DFT results

formula	symmetry	theory	atomic volume [Å³ per atom]
Sr2WO4S	P-1	r²SCAN	18